Computed values

| Formula | Symmetry | Functional | Remark | Result |
|---|---|---|---|---|
| Ni2In-type dicobalt germanide | - | r²SCAN+rVV10 | - | conventional cell volume 68.22 Å³; number of atoms in the cell 6 |
| antiperovskite Ca3SnO | Pm-3m | WC | - | conventional cell volume 109.3 Å³; number of formula units Z 1 |
| vanadium diphosphide | C2/m | DFT-LDA | - | conventional cell volume 157.7 Å³; number of formula units Z 4 |
| Cu2MoSe4 | I-42m | DFT (r2SCAN) | - | conventional cell volume 342.6 Å³; number of atoms in the cell 14; volume per atom 24.47 Å³ |
| Pb4Si3C | P3m1 | DFT-LDA | - | conventional cell volume 199.5 Å³; number of atoms in the cell 8 |
| WCoP | P21/m | DFT (r2SCAN) | - | conventional cell volume (Z = 6) 215.8 Å³ |
| Sc2Ge2Te5 | P-3m1 | rev-vdW-DF2 | - | conventional cell volume 256.8 Å³; number of atoms in the cell 9 |
| Sc32SiSb31 | Im-3m | DFT (PBEsol) | - | conventional cell volume 2900 Å³; number of formula units Z 2 |
| rock-salt silicon carbide | - | DFT-LDA | - | conventional cell volume (8 atoms) 64.75 Å³ |
| Mg3ZnS4 | P-43m | vdW-DF2 | - | conventional cell volume 184.4 Å³; number of formula units Z 1 |
| HfAl4C4 | P-3m1 | DFT (r2SCAN) | - | conventional cell volume (9 atoms) 105.1 Å³ |
| GeBiSbTe4 | R3m | rev-vdW-DF2 | - | conventional cell volume (hexagonal axes, Z = 3) 668.6 Å³; volume per atom 31.84 Å³ |
| Ba2Ca2ZnCu | Amm2 | DFT-LDA | doubtful: it relaxed to a cell whose proportions differ from the given one's by over 8% | conventional cell volume (Z = 2) 368.4 Å³; volume per atom 30.70 Å³ |
| tin dioxide | P3221 | DFT-LDA | - | conventional cell volume 130.1 Å³; number of atoms in the cell 9 |
| TaNiCu2 | P4/mmm | DFT (PBEsol) | - | conventional cell volume 50.52 Å³; number of formula units Z 1; volume per atom 12.63 Å³ |
| Ru2CuAl3 | P3m1 | r²SCAN+D3(BJ)-ATM+SOC | - | conventional cell volume 82.90 Å³; number of formula units Z 1 |
| In3AlPAs3 | P3m1 | DFT (r2SCAN) | - | conventional cell volume 210.6 Å³; number of atoms in the cell 8 |
| Rb2CuTaSe4 | Fddd | r²SCAN+rVV10 | - | conventional cell volume (64 atoms) 1937 Å³ |
| BaPbOsO6 | P312 | DFT (r2SCAN) | - | conventional cell volume 152.7 Å³; number of atoms in the cell 9 |
| KNa3WO5 | C2/m | DFT (PBE) | - | conventional cell volume 612.0 Å³; number of formula units Z 4; volume per atom 15.30 Å³ |
| Rb2BeI4 | P21/m | r²SCAN+rVV10 | - | conventional cell volume (14 atoms) 558.6 Å³ |
| GeSb2S2Te2 | Cm | MACE-MPA-0 (machine-learned potential) | - | conventional cell volume 870.8 Å³; number of atoms in the cell 28; volume per atom 31.10 Å³ |
| Al2B4N5Sb | Cm | DFT-LDA | doubtful: the cells may differ in a second way, such as a distortion that only some of them made, so their differences needn't come from the stated change | conventional cell volume (Z = 2) 230.8 Å³ |
| TiWO5 | I4mm | vdW-DF-cx | - | conventional cell volume (14 atoms) 245.0 Å³ |
| CoW | Pm-3m | EAM (force field) | not the ground state | conventional cell volume 27.52 Å³; number of formula units Z 1 |
| Ti3CoNi2 | Immm | MACE-MPA-0 (machine-learned potential) | - | conventional cell volume (12 atoms) 165.3 Å³; volume per atom 13.78 Å³ |
| BiMg2FeO6 | R3 | r²SCAN+U | - | conventional cell volume (hexagonal axes, 30 atoms) 333.6 Å³; volume per atom 11.12 Å³ |
| WNi6Al | P4/mmm | DFT (r2SCAN) | - | conventional cell volume 90.32 Å³; number of atoms in the cell 8 |
| SrCaSb4 | P-1 | DFT (r2SCAN) | - | conventional cell volume 373.1 Å³; number of formula units Z 2; volume per atom 31.09 Å³ |
| Mn3PtN | P-4m2 | MACE-MPA-0 (machine-learned potential) | doubtful | conventional cell volume (Z = 1) 59.55 Å³ |
| Mo2WO9 | P-3m1 | DFT (PBE) | - | conventional cell volume (Z = 1) 168.6 Å³; volume per atom 14.05 Å³ |
| Ca2Ti2SnSiO10 | C2 | MACE-MPA-0 (machine-learned potential) | - | conventional cell volume 410.8 Å³; number of atoms in the cell 32 |